First-principles data

According to r²SCAN+rVV10, Ba12RhPt5 [No. 12] has a cell volume per atom of 43.8 Å^3/atom.
According to DFT (r2SCAN), Ta2NiRh [No. 25] (3/3 SL) has a cell volume per atom of 14.9 Å^3/atom.